hybrid DFT (HSE06) gives MgGe2VO6 (space group No. 14) a highest V on-site moment magnitude within atom-centered spheres of 2.20 Bohr magnetons. hybrid DFT (HSE06) gives AgZrF6 (space group No. 2) a highest Ag on-site moment magnitude within atom-centered spheres of 0.68 Bohr magnetons. hybrid DFT (HSE06) gives La8Cu3O16 (space group No. 2) a highest Cu on-site moment magnitude within atom-centered spheres of 0.60 Bohr magnetons and a highest O on-site moment magnitude within atom-centered spheres of 0.10 Bohr magnetons. hybrid DFT (HSE06) gives Mn5FeO12 (space group No. 12) a highest Mn on-site moment magnitude within atom-centered spheres of 2.69 Bohr magnetons and a highest Fe on-site moment magnitude within atom-centered spheres of 1.95 Bohr magnetons. hybrid DFT (HSE06) gives Ca3AcTi4O12 (space group No. 6) a highest Ti on-site moment magnitude within atom-centered spheres of 0.18 Bohr magnetons. hybrid DFT (HSE06) gives Rb2CoF4 (space group No. 139) a highest Co on-site moment magnitude within atom-centered spheres of 2.64 Bohr magnetons. hybrid DFT (HSE06) predicts that MgIrNbO6 (space group No. 102) has a highest Ir on-site moment magnitude within atom-centered spheres of 0.86 Bohr magnetons and a highest O on-site moment magnitude within atom-centered spheres of 0.15 Bohr magnetons. hybrid DFT (HSE06) gives FePoBr6 (space group No. 2) a highest Fe on-site moment magnitude within atom-centered spheres of 3.65 Bohr magnetons. hybrid DFT (HSE06) gives LaBi3Ni4O12 (space group No. 1) a highest Ni on-site moment magnitude within atom-centered spheres of 1.69 Bohr magnetons. hybrid DFT (HSE06) predicts that SrAg3Ni4O12 (space group Im-3) has a highest Ni on-site moment magnitude within atom-centered spheres of 1.08 Bohr magnetons and a highest O on-site moment magnitude within atom-centered spheres of 0.12 Bohr magnetons. Experiment gives BiFeO3 (R3c) an ordered moment of 3.75 μB (for Fe). hybrid DFT (HSE06) predicts that bismuth iron oxide (space group No. 12) has a highest Fe on-site moment magnitude within atom-centered spheres of 4.00 Bohr magnetons. hybrid DFT (HSE06) predicts that LaCe2MoN5 (space group I4/mcm) has a highest Ce on-site moment magnitude within atom-centered spheres of 0.84 Bohr magnetons.